Simulation summary

r²SCAN+rVV10 with HSE06 band edges predicts that a praseodymium dopant on a calcium site in BaCaZnP₂ (space group Cmc2₁) (in the growth that favours it most) has a formation energy in the +1 charge state with the Fermi level at the valence band maximum of -0.41 eV and a formation energy in the 0 charge state with the Fermi level at the valence band maximum of 0.77 eV. r²SCAN with HSE06 band edges gives Li on Zn's site in BaZnF4 (space group Cmc21) (in the growth that favours it most) (remark: further charges may be stable) a formation energy in the -1 charge state with the Fermi level at the valence band maximum of 2.24 eV. r²SCAN with HSE06 band edges gives a fluorine dopant on an oxygen site in scheelite-type DyNbO₄ (in the growth that favours it most) a formation energy in the +1 charge state with the Fermi level at the valence band maximum of -3.05 eV, a formation energy in the 0 charge state with the Fermi level at the valence band maximum of 1.07 eV and a formation energy in the -1 charge state with the Fermi level at the valence band maximum of 6.52 eV. r²SCAN with HSE06 band edges predicts that a silicon dopant on a gallium site in RuGa₃ (space group P4₂/mnm) (site 8j at 0.35 0.35 0.27, in the growth that favours it most) (remark: further charges may be stable) has a formation energy in the +1 charge state with the Fermi level at the valence band maximum of -0.10 eV and a formation energy in the 0 charge state with the Fermi level at the valence band maximum of 0.69 eV. r²SCAN with HSE06 band edges gives a tin dopant on an antimony site in Sb₂O₃ (space group Pccn) (in the growth that favours it most) a formation energy in the 0 charge state with the Fermi level at the valence band maximum of 1.49 eV and a formation energy in the -1 charge state with the Fermi level at the valence band maximum of 2.49 eV. r²SCAN with HSE06 band edges gives a nitrogen dopant on a sulfur site in Y₃GaS₆ (space group Cmc2₁) (site 8b at 0.16 0.23 0.8, in the growth that favours it most) a formation energy in the +1 charge state with the Fermi level at the valence band maximum of 1.81 eV, a formation energy in the 0 charge state with the Fermi level at the valence band maximum of 2.85 eV and a formation energy in the -1 charge state with the Fermi level at the valence band maximum of 3.47 eV. r²SCAN with HSE06 band edges gives an aluminum dopant on a tin site in wurtz-stannite Li₂CdSnS₄ (in the growth that favours it most) a formation energy in the +1 charge state with the Fermi level at the valence band maximum of 0.26 eV, a formation energy in the 0 charge state with the Fermi level at the valence band maximum of 1.06 eV and a formation energy in the -1 charge state with the Fermi level at the valence band maximum of 2.05 eV. r²SCAN with HSE06 band edges predicts that antisite tellurium on the zinc sublattice in ZnBe₃Te₄ (space group P-43m) (in the growth that favours it most) has a formation energy in the +3 charge state with the Fermi level at the valence band maximum of 2.19 eV, a formation energy in the +2 charge state with the Fermi level at the valence band maximum of 1.63 eV, a formation energy in the +1 charge state with the Fermi level at the valence band maximum of 2.01 eV, a formation energy in the 0 charge state with the Fermi level at the valence band maximum of 2.79 eV, a formation energy in the -1 charge state with the Fermi level at the valence band maximum of 4.51 eV and a formation energy in the -2 charge state with the Fermi level at the valence band maximum of 6.30 eV. r²SCAN with HSE06 band edges predicts that an arsenic dopant on a phosphorus site in CoSb2-type RhP₂ (site 4e at 0.34 0.62 0.13, in the growth that favours it most) has a formation energy in the 0 charge state with the Fermi level at the valence band maximum of 0.07 eV. r²SCAN+rVV10 with HSE06 band edges predicts that In on Cd's site in Cd2ZnTe3 (space group Cc) (site 4a at 0.0 0.25 0.5, in the growth that favours it most) (remark: further charges may be stable) has a formation energy in the +1 charge state with the Fermi level at the valence band maximum of -0.75 eV and a formation energy in the -1 charge state with the Fermi level at the valence band maximum of 2.81 eV. r²SCAN+rVV10 with HSE06 band edges predicts that Ga vacancy in GaSe (space group C2/m) (site 4i at 0.25 0 0.7, in the growth that favours it most) (remark: further charges may be stable) has a formation energy in the +2 charge state with the Fermi level at the valence band maximum of 2.13 eV, a formation energy in the +1 charge state with the Fermi level at the valence band maximum of 1.68 eV, a formation energy in the 0 charge state with the Fermi level at the valence band maximum of 2.20 eV, a formation energy in the -1 charge state with the Fermi level at the valence band maximum of 2.35 eV, a formation energy in the -2 charge state with the Fermi level at the valence band maximum of 4.31 eV and a formation energy in the -3 charge state with the Fermi level at the valence band maximum of 6.17 eV. r²SCAN with HSE06 band edges predicts that a nitrogen dopant on an oxygen site in rh-In₂O₃ (in the growth that favours it most) has a formation energy in the +3 charge state with the Fermi level at the valence band maximum of -0.83 eV, a formation energy in the +2 charge state with the Fermi level at the valence band maximum of 0.29 eV, a formation energy in the 0 charge state with the Fermi level at the valence band maximum of 2.91 eV and a formation energy in the -1 charge state with the Fermi level at the valence band maximum of 5.16 eV. r²SCAN+rVV10 with HSE06 band edges predicts that an indium dopant on a cadmium site in MgCd₂ZnTe₄ (space group I-4) (site 2b at 0 0 0.5, in the growth that favours it most) has a formation energy in the +1 charge state with the Fermi level at the valence band maximum of -0.91 eV and a formation energy in the -1 charge state with the Fermi level at the valence band maximum of 2.91 eV. r²SCAN+rVV10 with HSE06 band edges predicts that C on O's site in Bi3O2S3 (space group I4/mmm) (in the growth that favours it most) (remark: further charges may be stable) has a formation energy in the +2 charge state with the Fermi level at the valence band maximum of 3.78 eV and a formation energy in the -2 charge state with the Fermi level at the valence band maximum of 6.60 eV. r²SCAN with HSE06 band edges gives interstitial tantalum in t-ZrO₂ (in the growth that favours it most) (remark: further charges may be stable) a formation energy in the +5 charge state with the Fermi level at the valence band maximum of -13.97 eV, a formation energy in the +4 charge state with the Fermi level at the valence band maximum of -10.49 eV, a formation energy in the +3 charge state with the Fermi level at the valence band maximum of -7.18 eV, a formation energy in the +2 charge state with the Fermi level at the valence band maximum of -3.56 eV and a formation energy in the +1 charge state with the Fermi level at the valence band maximum of 0.04 eV. r²SCAN with HSE06 band edges gives an oxygen monovacancy in Ba₃Nb₂O₂(PO₄)₄ (space group P-1) (site 2i at 0.05 0.19 0.22, in the growth that favours it most) (remark: further charges may be stable) a formation energy in the +2 charge state with the Fermi level at the valence band maximum of -5.23 eV, a formation energy in the +1 charge state with the Fermi level at the valence band maximum of -2.23 eV, a formation energy in the 0 charge state with the Fermi level at the valence band maximum of 1.48 eV and a formation energy in the -1 charge state with the Fermi level at the valence band maximum of 5.60 eV. r²SCAN with HSE06 band edges predicts that a gallium dopant on a silicon site in 3C-SiC (space group F-43m) (in the growth that favours it most) (remark: further charges may be stable) has a formation energy in the -1 charge state with the Fermi level at the valence band maximum of 2.87 eV. r²SCAN with HSE06 band edges predicts that antisite phosphorus on the aluminum sublattice in chalcopyrite Ga₀.₅Al₀.₅P (in the growth that favours it most) has a formation energy in the +2 charge state with the Fermi level at the valence band maximum of -0.59 eV, a formation energy in the +1 charge state with the Fermi level at the valence band maximum of 0.52 eV, a formation energy in the 0 charge state with the Fermi level at the valence band maximum of 2.03 eV, a formation energy in the -1 charge state with the Fermi level at the valence band maximum of 4.08 eV and a formation energy in the -2 charge state with the Fermi level at the valence band maximum of 6.60 eV. r²SCAN with HSE06 band edges gives F on O's site in Li2O2 (space group P-62m) (site 4h at 1/3 2/3 0.19, in equilibrium with the phases into which the crystal would decompose) (remark: further charges may be stable) a formation energy in the 0 charge state with the Fermi level at the valence band maximum of 0.87 eV and a formation energy in the -1 charge state with the Fermi level at the valence band maximum of 2.20 eV. r²SCAN with HSE06 band edges gives antisite silver on the zinc sublattice in wurtzite-kesterite Ag₂ZnSiS₄ (in the growth that favours it most) (remark: further charges may be stable) a formation energy in the +1 charge state with the Fermi level at the valence band maximum of 0.97 eV, a formation energy in the 0 charge state with the Fermi level at the valence band maximum of 0.60 eV and a formation energy in the -1 charge state with the Fermi level at the valence band maximum of 1.32 eV. r²SCAN with HSE06 band edges gives a chlorine dopant on a sulfur site in ordered Sc₂Se₀.₅S₂.₅ (space group C2/m) (site 4i at 0.34 0 0.67, in the growth that favours it most) (remark: Its formation energy is below zero at every Fermi level, so either the crystal takes up this defect in bulk, or a competing phase that would limit it isn't listed) a formation energy in the +1 charge state with the Fermi level at the valence band maximum of -1.86 eV and a formation energy in the 0 charge state with the Fermi level at the valence band maximum of -0.89 eV. r²SCAN with HSE06 band edges gives an oxygen dopant on a phosphorus site in PtSi₃P₂ (space group P1) (site 1a at 0.94 0.56 0.6, in the growth that favours it most) a formation energy in the +1 charge state with the Fermi level at the valence band maximum of 1.94 eV, a formation energy in the 0 charge state with the Fermi level at the valence band maximum of 2.52 eV, a formation energy in the -1 charge state with the Fermi level at the valence band maximum of 3.45 eV and a formation energy in the -2 charge state with the Fermi level at the valence band maximum of 4.93 eV. r²SCAN with HSE06 band edges predicts that a lanthanum dopant on a calcium site in ordered Sr₀.₅Ca₀.₅F₂ (space group R-3m) (in the growth that favours it most) (remark: further charges may be stable) has a formation energy in the +1 charge state with the Fermi level at the valence band maximum of -7.25 eV. r²SCAN with HSE06 band edges predicts that an aluminum dopant on a magnesium site in Cu₂MgO₄ (space group I4₁/a) (in equilibrium with the phases into which the crystal would decompose) has a formation energy in the +1 charge state with the Fermi level at the valence band maximum of -0.20 eV and a formation energy in the 0 charge state with the Fermi level at the valence band maximum of 1.79 eV.